Computed values

* Pb2Cd3MgO8 [R-3m]: GGA-PBEsol lowest optical phonon at the zone centre (negative if imaginary) 65.09 cm⁻¹
* ZnP2 [P63/mmc], constrained to the HgP2 lattice: BEEF-vdW (remark: doubtful: it relaxed to a cell whose proportions differ from the given one's by over 8%) lowest optical phonon at the zone centre (negative if imaginary) -68.84 cm⁻¹
* PbSn4Se5 [I4/m]: r²SCAN lowest optical phonon at the zone centre (negative if imaginary) -54.08 cm⁻¹
* LuMoN3 [Cmcm]: PET-OMAD-S (machine-learned potential) lowest optical phonon at the zone centre (negative if imaginary) 59.96 cm⁻¹, mean lattice thermal conductivity at 300 K 4.494 W/(m K), mean lattice thermal conductivity at 300 K with a single isotope of each element 4.518 W/(m K)
* α-quartz SiO2: PET-OMAD-S (machine-learned potential) lowest optical phonon at the zone centre (negative if imaginary) 119.8 cm⁻¹
* PbZnGeO4 [Pmc21]: GGA-PBEsol lowest optical phonon at the zone centre (negative if imaginary) 54.00 cm⁻¹
* Ca2O2Cl3 [C2/m], ε_[100] = -2%, uniaxial: MACE-MPA-0 (machine-learned potential) (remark: doubtful: it relaxed to a cell whose proportions differ from the given one's by over 8%) lowest optical phonon at the zone centre (negative if imaginary) 82.78 cm⁻¹
* AuCa2As [R3m]: GGA-PBEsol lowest optical phonon at the zone centre (negative if imaginary) 67.76 cm⁻¹
* BaPdO3 [P63mc], +2.4% uniaxial strain along [11-20]: r²SCAN lowest optical phonon at the zone centre (negative if imaginary) 74.26 cm⁻¹, mean electronic relative permittivity 5.231, long-wavelength refractive index (mean over directions) 2.287
* In3Zn3Co3Zr2Hf [Imm2], under biaxial strain of +1.5% in the (001) plane, other dimensions fixed: PET-MAD-S 1.6 (machine-learned potential) lowest optical phonon at the zone centre (negative if imaginary) 47.89 cm⁻¹
* CdSb2 [Pna21]: PET-OMAD-S (machine-learned potential) lowest optical phonon at the zone centre (negative if imaginary) 12.11 cm⁻¹, mean lattice thermal conductivity at 300 K 1.810 W/(m K), mean lattice thermal conductivity at 300 K with a single isotope of each element 1.815 W/(m K)
* CaMgSn2O6 [Pmn21]: MACE-MPA-0 (machine-learned potential) lowest optical phonon at the zone centre (negative if imaginary) 40.60 cm⁻¹
* Al2In3Sc3N8 [P2/m], uniaxial ε_[010] = -3%, ε_⊥ = 0: r²SCAN lowest optical phonon at the zone centre (negative if imaginary) 126.7 cm⁻¹, mean electronic relative permittivity 7.421, long-wavelength refractive index (mean over directions) 2.724
* AlInTe2 [I4/mcm]: GGA-PBEsol lowest optical phonon at the zone centre (negative if imaginary) -35.23 cm⁻¹
* NaHTe [P21/m]: MACE-MPA-0 (machine-learned potential) (remark: doubtful: it relaxed to a cell whose proportions differ from the given one's by over 8%) lowest optical phonon at the zone centre (negative if imaginary) -167.7 cm⁻¹
* Sn2Be2P3As [C2]: SevenNet-0+D3(BJ) (machine-learned potential) lowest optical phonon at the zone centre (negative if imaginary) 85.80 cm⁻¹